Simulation summary

crystal; symmetry; functional; remark; r2SCAN CH4(g) dissociative chemisorption barrier [eV]; dissociation barrier of adsorbed CH4 (r2SCAN) [eV]; r2SCAN transition-state energy for CH4 dissociation [eV]
Zn12ScZrTi4O7N11(010); Pc; DFT-r2SCAN; on (010), C next to Zr, H to O and Zr; 0.22; 0.67; 0.22